Calculated properties

- BaSn2 (space group P-3m1): r2SCAN absorption cross section per unit volume of a small sphere in water from 400 to 700 nm 11 μm²/μm³, absorption cross section per unit volume of a small sphere in water from 700 to 1350 nm 3.0 μm²/μm³